First-principles data

Crystal	Symmetry	System	Functional	Remark	Result
ZrPd₃Zn₂	P4/mmm, #123	-	r²SCAN	-	d ln μ/d ln V of the magnetic moment μ 1.28; incompressibility K 152 GPa
AgSn5	Cmmm	-	r²SCAN	-	plasma frequency 7.80 eV; rms Fermi velocity ⟨v_F²⟩^(1/2) 11.6 ×10⁵ m/s; product of resistivity and mean free path 9.98 ×10⁻¹⁶ Ω m²; minimum unscreened plasma frequency 5.53 eV; maximum plasma energy ħω_p 9.13 eV; ρ0λ along the best axis 7.52 ×10⁻¹⁶ Ω m²
RbNaNpCl₅	C2/c, #15	-	r²SCAN+U	-	magnitude of CQ(Na) 1.46 MHz; frequency of the uppermost Na NQR line 0.728 MHz
Mg₂Pt₃Ge	R-3m, #166	-	r²SCAN	-	lightness (L*) 83; CIELAB a* (+ red, − green) -4; b* coordinate in CIELAB colour space 4; CIELAB chroma 6
La2Ni4GaSi	P-3m1	-	r²SCAN	-	elastic constant C11 186 GPa; elastic constant C12 78.6 GPa; elastic constant C13 67.2 GPa; elastic constant C33 135 GPa; elastic constant C44 17.9 GPa; elastic constant C14 2.1 GPa
C₁₂H₁₄ClNO₂S	P-1, #2	-	r²SCAN + spin-orbit coupling	-	spin-splitting energy ΔE (VB) 0.00 meV; VB spin-splitting coefficient α 0.00 eV Å; energy separation of the spin-split conduction bands 0.00 meV; SOC-induced spin-splitting parameter α (conduction band) 0.00 eV Å
FeCoP₂	Pmn2₁, #31	-	r²SCAN	metallic, and in good metals electrons carry most of the heat	K/G 1.49; longitudinal elastic wave velocity (vl) 7.90 km s⁻¹; transverse speed of sound 4.70 km s⁻¹; mean sound speed 5.20 km s⁻¹; characteristic Debye temperature Θ 693 K; κL,min 1.9 W/(m·K)
P2₁3 rhodium silicide (110) deposited on F-43m boron phosphide (110)	-	-	r²SCAN+rVV10	-	shortest interatomic distance across the interface 1.95 angstrom; interfacial dipole shift -0.47 eV
Bi₂STeCl₂	P3m1, #156	-	r²SCAN+D3(BJ)	-	calculated Eg 1.3 eV
Cu₆TiNbTe₈	P-4m2, #115	-	r²SCAN+rVV10	-	plasma frequency 1.65 eV; rms Fermi velocity ⟨v_F²⟩^(1/2) 2.02 ×10⁵ m/s; product of resistivity and mean free path 39.8 ×10⁻¹⁶ Ω m²; minimum unscreened plasma frequency 1.64 eV; maximum plasma energy ħω_p 1.66 eV; ρ0λ along the best axis 39.0 ×10⁻¹⁶ Ω m²
Ca₂IrPt₃Si₄	P-4m2, #115	-	r²SCAN	-	avg. Bader vol. (Ca) 12.6 Å³; avg. Bader vol. (Ir) 22.6 Å³; avg. Bader vol. (Pt) 24.8 Å³; avg. Bader vol. (Si) 12.0 Å³
I-42d silver aluminum selenide (101) deposited on P3₁21 selenium(10-10)	-	-	r²SCAN+rVV10	-	interfacial work of separation 0.29 J/m^2; shortest interatomic distance across the interface 2.68 angstrom; interfacial dipole shift 0.48 eV
Ag2Au4In	I4/mmm	-	r²SCAN	-	electronic density of states N(EF) with SO coupling 0.30 per eV per atom
MgZn₄S₅	P3m1, #156	evaluated at temperature T = 600 K	r²SCAN	-	κph 8.5 W/(m·K); κ_lat without phonon-isotope scattering 8.7 W/(m·K); κph with boundary scattering for 100 nm grains 4.5 W/(m·K); phonon thermal diffusivity Dph 4.3 mm²/s; CV 1.99 MJ/(m³ K); heat-capacity-weighted anharmonic phonon linewidth as a percentage of frequency 3.8
(14-50)-oriented La₃Pd₄ surface	R-3, #148	outermost layer Pd, subsurface La	r²SCAN	-	outward shift δz of outer Pd atoms with respect to mid-slab -0.34 angstrom
YGaSn2	P4/mmm	-	r²SCAN	-	interband part of Im ε(ω) at a photon energy of 0.5 eV 108; interband part of Im ε(ω) at a photon energy of 0.75 eV 93; interband part of Im ε(ω) at a photon energy of 1 eV 58; interband part of Im ε(ω) at a photon energy of 1.25 eV 48; interband part of Im ε(ω) at a photon energy of 1.5 eV 39; interband part of Im ε(ω) at a photon energy of 2 eV 26